Calculated properties

## hcp Y [No. 194]
RPBE results
conventional cell volume (2 atoms): 67.97 Å³

## LuYAl2O6 [No. 44]
AM05 results
conventional cell volume (Z = 2): 200.4 Å³

## NaEr2Hg6 [No. 191]
r2SCAN results
conventional cell volume: 208.6 Å³
number of atoms in the cell: 9
volume per atom: 23.18 Å³

## TiMo2N3 [P-3m1]
PBE results
conventional cell volume: 119.3 Å³
number of atoms in the cell: 12

## ilmenite-type MgSnO3 [R-3]
PBEsol results
conventional cell volume (hexagonal axes, Z = 6): 341.0 Å³

## Li2InGaSe4 [I-4]
r2SCAN results
conventional cell volume (16 atoms): 397.1 Å³

## YSI [No. 59]
HSE06+D3 results
conventional cell volume: 192.7 Å³
number of formula units Z: 2
volume per atom: 32.11 Å³

## ZrSe15O32 [No. 8]
HSE06+D3 results
conventional cell volume: 1371 Å³
number of atoms in the cell: 96